- K3Se6U2 (R-3c): PET-OMat, on slabs that it relaxed and DFT didn't average surface energy of the equilibrium crystal shape from slabs relaxed only with a machine-learning potential 0.19 J/m2, Wulff area fraction of the predominant crystal form, from slabs optimized solely with a machine-learned interatomic potential 79 %, Wulff shape flatness (slabs relaxed with an MLIP only) 1, elongation ratio of the Wulff construction (ML-potential-relaxed slabs, no DFT relaxation) 4.32, sphericity Ψ of the Wulff construction from MLIP-relaxed slabs without DFT relaxation 0.74